According to PET-OMAD-S (machine-learned potential), Cr3Si-type Mo3Os has a unit-cell volume of 120.7 Å³ and a number of formula units Z of 2.
At the MACE-MPA-0+D3(BJ) (machine-learned potential) level, rhombohedral CuSiSbS (R3m) shows a unit-cell volume (hexagonal axes) of 255.7 Å³ and a number of formula units Z of 3.